r2SCAN meta-GGA predicts that Cu₂InGaS₄ (copper indium gallium sulfide) (I4̄) has a convex hull distance ΔE_hull of 4 meV atom⁻¹, a crystal binding energy relative to isolated atoms of 3.78 eV atom⁻¹ and a mass density of 4.59 g/cc.
r2SCAN meta-GGA predicts that the (201) face of Zr-Pd-Zn compound ZrPd₆Zn (P4/mmm) has a r²SCAN adsorption energy of H of -0.79 eV, an OOH adsorption energy (r2SCAN) of 2.156 eV and an E_ads(H) − E_ads(OOH) (r²SCAN) of -2.94 eV.